First-principles data

- monoclinic ZrO2 (P21/c), Cl on O's site next to N on O's site: PBE0 (remark: Cl_O–N_O(+5) may not be converged) metastable transition level (5+/4+) above E_v 1.83 eV